Simulation summary

Al4NP2As [Pmm2, orthorhombic] (+0.5% uniaxial strain along [001]) was studied in DFT (r2SCAN) (remark: without LO-TO splitting), where its highest Γ-point phonon frequency equals 541 cm-1. MgPd2In [P4/mmm, tetragonal] was studied in DFT (r2SCAN), where its minimum Mg–Pd interatomic distance equals 2.78 Å and its minimum Pd–In interatomic distance equals 2.80 Å. Hf2MoAl [P4/mmm, tetragonal] was studied in DFT (r2SCAN), where its real part of the dielectric constant at a wavelength of 633 nm equals 10 and its optical dielectric constant (imaginary part, 633 nm) equals 17. Within r2SCAN with HSE06 band edges, a germanium-on-zinc antisite defect (Ge_Zn) in Ag2ZnGeSe4 [I-4, tetragonal] (in the growth that favours it most) (remark: further charges may be stable) is found to have a defect formation energy ΔH_D,q (q = +2, E_F = E_V) of -0.49 eV, a defect formation energy ΔH_D,q (q = +1, E_F = E_V) of 0.13 eV and a defect formation energy ΔH_D,q (q = 0, E_F = E_V) of 0.75 eV. Within DFT (r2SCAN), WRu3 [P63/mmc, hexagonal] is found to have a v_F of 3.92 10⁵ m/s. MnRuIr6 [P-6m2, hexagonal] was studied in DFT (r2SCAN), where its slope of ln(magnetic moment) vs. ln(volume) equals 1.01 and its bulk modulus equals 325 GPa. Within DFT (r2SCAN), YFe4Ge2 [Pnnm] (no spin) is found to have an average volume per atom of 14 Å^3/atom. Within r2SCAN+rVV10, aluminum yttrium silicon phosphorus oxide glass (Al0.71Y0.18Si0.06P0.05O1.58) (remark: a learned potential made the glass) is found to have a mass density of 3.526 g/cc, a Young's modulus E of 129.334 GPa, a mean cation coordination number of 4.848, an average nearest-neighbor bond length of 1.910 Å and an energy of formation ΔE_f of -3.288 eV per atom. Ta3CoB4 [Amm2, orthorhombic] was studied in DFT (r2SCAN), where its average volume per atom equals 10 Å^3/atom. Li2BaSrSb2 [P-3m1] was studied in AM05, where its lowest optical phonon frequency at Γ (imaginary shown as negative) equals 63.83 cm-1. Within r2SCAN+rVV10 and r2SCAN, hexagonal BaBr2 [P-62m, hexagonal] is found to have a dimensionless Fröhlich coupling strength for electrons of 4.05, an electron polaron binding energy of 71 meV, a polaron effective mass m*_p (electron) of 1.5 m_0, a Fröhlich electron-phonon coupling parameter for holes of 8.65 and an averaged LO-phonon energy E_LO of 16 meV. CaScAu2 [P4/mmm, tetragonal] was studied in DFT (r2SCAN), where its L* (CIELAB colour) equals 65, its a* equals 11, its CIELAB b* equals -3 and its C*_ab equals 11. Hf2Fe2Ir2ZnAl [P-4m2] was studied in DFT (r2SCAN), where its formation energy equals -0.5 eV per atom. Within r2SCAN+rVV10, Fm-3m TaC(100) on I-42d ZnSnSb2(100) is found to have a minimum atom–atom distance between film and substrate of 2.40 Å and a dipole-induced potential shift at the interface of -0.753 eV. Ca3Ni2Ga9 [Immm, orthorhombic] was studied in DFT (r2SCAN), where its calculated band gap E_g equals 0.0 eV. Ca2MnIrO6 [P21/m] was studied in r2SCAN+U, where its net magnetization equals 0.20 T. ordered PbCd0.5Zn0.5Se2 [P3m1, trigonal] was studied in optPBE-vdW (remark: doubtful: it includes the strain energy of another functional's geometry), where its formation energy equals -0.5 eV per atom. Within EAM (force field), Ti3Cu2Al3 [P3m1, trigonal] is found to have a lowest optical phonon frequency at Γ (imaginary shown as negative) of 49.79 cm-1. Within DFT (r2SCAN), a vacancy–hydrogen defect pair (V_O–H_i) in InGaZnO4 [P2/m, monoclinic] (an ordered alloy) (remark: v_O–H_i(+3) may not be converged) is found to have a metastable triple donor level (3+/2+) above E_v of 1.51 eV. Mn2GaSe4 [Fd-3m, cubic] was studied in DFT (r2SCAN), where its λ at the reflectance dip equals 670 nm and its dip reflectance equals 17 %. Within r2SCAN+U, FeCrO3 [R-3, rhombohedral] is found to have a conduction-band effective mass of 4.30 m_0. Within DFT (r2SCAN), RuPtO4 [Cmmm, orthorhombic] (-1.2% biaxial strain in the (001) plane) (remark: without LO-TO splitting) is found to have a highest Γ-point phonon frequency of 764 cm-1. CsMn(CN)3 [Fm-3m, cubic] (at 600 K) was studied in DFT (r2SCAN), where its cubic-to-harmonic force ratio in percent at classical thermal displacements equals 21. Within GFN1-xTB (tight binding), GeSi5 [I-4m2, tetragonal] (-1.6% uniaxial strain along [001]) is found to have a calculated direct band gap of 0.403 eV.